Q: What does HSE06+SOC give for holes in Ag5InF8 in C2/m (remark: The holes are so heavy that they may hop rather than move in bands, which the calculation assumes)?
A: The maximum S²σ/τ at 300 K is 5.8 ×10¹⁰ W/(m K² s), the maximum S²σ/τ at 600 K is 7.1 ×10¹⁰ W/(m K² s) and the maximum S²σ/τ at 900 K is 7.5 ×10¹⁰ W/(m K² s).

Task: estimate the r²SCAN+SOC result for holes in Zn2TeSe in P-4m2.
Answer: maximum S²σ/τ at 300 K 5.7 ×10¹⁰ W/(m K² s), maximum S²σ/τ at 600 K 19 ×10¹⁰ W/(m K² s) and maximum S²σ/τ at 900 K 42 ×10¹⁰ W/(m K² s)

Q: What does r²SCAN+SOC give for electrons in Ca3MoO6 in R-3?
A: The maximum S²σ/τ at 300 K is 12 ×10¹⁰ W/(m K² s), the maximum S²σ/τ at 600 K is 14 ×10¹⁰ W/(m K² s) and the maximum S²σ/τ at 900 K is 14 ×10¹⁰ W/(m K² s).

Task: estimate the HSE06+SOC result for holes in stannite CuZn2GaS4.
Answer: maximum S²σ/τ at 300 K 18 ×10¹⁰ W/(m K² s), maximum S²σ/τ at 600 K 48 ×10¹⁰ W/(m K² s) and maximum S²σ/τ at 900 K 73 ×10¹⁰ W/(m K² s)